{"formula": "NaBiTeO6", "sg": "P312", "xc": "r²SCAN", "cell volume V [Å³]": 127.3, "number of formula units Z": 1}